{"compound": "Ba2Zn3Al", "space_group": "Cm, monoclinic", "method": "r2SCAN", "remark": "metallic, and in good metals electrons carry most of the heat", "electronic thermal conductivity by Wiedemann Franz at 300 K (PBEsol) [W/(m K)]": 8.2, "bulk over shear modulus": 3.24, "longitudinal sound speed [km/s]": 2.92, "transverse sound speed [km/s]": 1.36, "mean sound speed [km/s]": 1.54, "Debye temperature [K]": 152, "minimum lattice thermal conductivity [W/(m K)]": 0.34}
{"compound": "Y5Zn", "space_group": "P4/mmm, tetragonal", "method": "r2SCAN", "remark": "metallic, and in good metals electrons carry most of the heat", "electronic thermal conductivity by Wiedemann Franz at 300 K [W/(m K)]": 7.3, "bulk over shear modulus": 1.62, "longitudinal sound speed [km/s]": 4.15, "transverse sound speed [km/s]": 2.42, "mean sound speed [km/s]": 2.68, "Debye temperature [K]": 257, "minimum lattice thermal conductivity [W/(m K)]": 0.52}
{"compound": "AlB2-type vanadium diboride", "system": "300 K", "method": "r2SCAN", "remark": "metallic, and in good metals electrons carry most of the heat; the lattice part leaves out scattering by electrons, so may be too high", "electronic thermal conductivity by Wiedemann Franz at 300 K [W/(m K)]": 91, "lattice thermal conductivity [W/(m K)]": 100, "isotopically pure lattice thermal conductivity [W/(m K)]": 110, "lattice thermal conductivity in 100 nm grains [W/(m K)]": 33, "lattice thermal diffusivity [mm²/s]": 32, "isochoric heat capacity [MJ/(m³ K)]": 3.19, "heat capacity weighted anharmonic linewidth percent of frequency": 0.39, "experiment": "thermal conductivity 42 W/(m K) (hexagonal)"}
{"compound": "Mg2RhAu4", "space_group": "I4/mmm, tetragonal", "method": "r2SCAN", "remark": "metallic, and in good metals electrons carry most of the heat", "electronic thermal conductivity by Wiedemann Franz at 300 K [W/(m K)]": 57, "bulk over shear modulus": 2.39, "longitudinal sound speed [km/s]": 3.91, "transverse sound speed [km/s]": 2.02, "mean sound speed [km/s]": 2.27, "Debye temperature [K]": 257, "minimum lattice thermal conductivity [W/(m K)]": 0.64}
{"compound": "SrMg2Ag", "space_group": "Cmcm, orthorhombic", "method": "r2SCAN", "remark": "metallic, and in good metals electrons carry most of the heat", "electronic thermal conductivity by Wiedemann Franz at 300 K [W/(m K)]": 46, "bulk over shear modulus": 1.89, "longitudinal sound speed [km/s]": 3.86, "transverse sound speed [km/s]": 2.15, "mean sound speed [km/s]": 2.39, "Debye temperature [K]": 237, "minimum lattice thermal conductivity [W/(m K)]": 0.50}
{"compound": "Zr6RuTe2", "space_group": "P-62m, hexagonal", "method": "r2SCAN", "remark": "metallic, and in good metals electrons carry most of the heat", "electronic thermal conductivity by Wiedemann Franz at 300 K [W/(m K)]": 12, "bulk over shear modulus": 2.00, "longitudinal sound speed [km/s]": 5.13, "transverse sound speed [km/s]": 2.81, "mean sound speed [km/s]": 3.13, "Debye temperature [K]": 334, "minimum lattice thermal conductivity [W/(m K)]": 0.77}
{"compound": "LaRh", "space_group": "P63/mmc", "method": "r2SCAN", "remark": "metallic, and in good metals electrons carry most of the heat", "electronic thermal conductivity by Wiedemann Franz at 300 K [W/(m K)]": 33, "bulk over shear modulus": 3.29, "longitudinal sound speed [km/s]": 3.83, "transverse sound speed [km/s]": 1.78, "mean sound speed [km/s]": 2.01, "Debye temperature [K]": 205, "minimum lattice thermal conductivity [W/(m K)]": 0.48}
{"compound": "BaSrCuGe", "space_group": "R3m", "method": "r²SCAN+rVV10", "remark": "metallic, and in good metals electrons carry most of the heat", "electronic thermal conductivity by Wiedemann Franz at 300 K (r2SCAN) [W/(m K)]": 13, "bulk over shear modulus": 2.33, "longitudinal sound speed [km/s]": 2.72, "transverse sound speed [km/s]": 1.42, "mean sound speed [km/s]": 1.59, "Debye temperature [K]": 145, "minimum lattice thermal conductivity [W/(m K)]": 0.29}
{"compound": "LaNiAl2", "space_group": "Cmcm, orthorhombic", "method": "r2SCAN", "remark": "metallic, and in good metals electrons carry most of the heat", "electronic thermal conductivity by Wiedemann Franz at 300 K [W/(m K)]": 25, "bulk over shear modulus": 1.79, "longitudinal sound speed [km/s]": 5.22, "transverse sound speed [km/s]": 2.95, "mean sound speed [km/s]": 3.28, "Debye temperature [K]": 361, "minimum lattice thermal conductivity [W/(m K)]": 0.84}
{"compound": "NiGaAs", "space_group": "F-43m, cubic", "method": "r2SCAN", "remark": "metallic, and in good metals electrons carry most of the heat", "electronic thermal conductivity by Wiedemann Franz at 300 K [W/(m K)]": 43, "bulk over shear modulus": 3.46, "longitudinal sound speed [km/s]": 4.78, "transverse sound speed [km/s]": 2.18, "mean sound speed [km/s]": 2.46, "Debye temperature [K]": 295, "minimum lattice thermal conductivity [W/(m K)]": 0.83}
{"compound": "Ti6Ga2C", "space_group": "P-62m", "method": "r2SCAN", "remark": "metallic, and in good metals electrons carry most of the heat", "electronic thermal conductivity by Wiedemann Franz at 300 K [W/(m K)]": 18, "bulk over shear modulus": 1.44, "longitudinal sound speed [km/s]": 7.11, "transverse sound speed [km/s]": 4.27, "mean sound speed [km/s]": 4.72, "Debye temperature [K]": 573, "minimum lattice thermal conductivity [W/(m K)]": 1.4}
{"compound": "SrPt2GaAl", "space_group": "I-4m2", "method": "r2SCAN", "remark": "metallic, and in good metals electrons carry most of the heat", "electronic thermal conductivity by Wiedemann Franz at 300 K [W/(m K)]": 58, "bulk over shear modulus": 3.39, "longitudinal sound speed [km/s]": 3.80, "transverse sound speed [km/s]": 1.75, "mean sound speed [km/s]": 1.97, "Debye temperature [K]": 217, "minimum lattice thermal conductivity [W/(m K)]": 0.55}
{"compound": "SrMgAgSi2", "space_group": "I-4m2, tetragonal", "method": "r2SCAN", "remark": "metallic, and in good metals electrons carry most of the heat", "electronic thermal conductivity by Wiedemann Franz at 300 K [W/(m K)]": 69, "bulk over shear modulus": 1.33, "longitudinal sound speed [km/s]": 5.48, "transverse sound speed [km/s]": 3.36, "mean sound speed [km/s]": 3.71, "Debye temperature [K]": 400, "minimum lattice thermal conductivity [W/(m K)]": 0.89}
{"compound": "Ca2PdCuP2", "space_group": "P-6m2, hexagonal", "method": "r2SCAN", "remark": "metallic, and in good metals electrons carry most of the heat", "electronic thermal conductivity by Wiedemann Franz at 300 K [W/(m K)]": 34, "bulk over shear modulus": 1.87, "longitudinal sound speed [km/s]": 5.65, "transverse sound speed [km/s]": 3.16, "mean sound speed [km/s]": 3.51, "Debye temperature [K]": 391, "minimum lattice thermal conductivity [W/(m K)]": 0.93}
{"compound": "YCuZnAl2", "space_group": "I4mm, tetragonal", "method": "r2SCAN", "remark": "metallic, and in good metals electrons carry most of the heat", "electronic thermal conductivity by Wiedemann Franz at 300 K [W/(m K)]": 77, "bulk over shear modulus": 1.67, "longitudinal sound speed [km/s]": 5.80, "transverse sound speed [km/s]": 3.34, "mean sound speed [km/s]": 3.71, "Debye temperature [K]": 425, "minimum lattice thermal conductivity [W/(m K)]": 1.0}
{"compound": "Co2FeSi", "space_group": "Fm-3m", "method": "r2SCAN", "remark": "metallic, and in good metals electrons carry most of the heat", "electronic thermal conductivity by Wiedemann Franz at 300 K (PBEsol) [W/(m K)]": 100, "bulk over shear modulus": 1.83, "longitudinal sound speed [km/s]": 7.18, "transverse sound speed [km/s]": 4.03, "mean sound speed [km/s]": 4.49, "Debye temperature [K]": 601, "minimum lattice thermal conductivity [W/(m K)]": 1.7}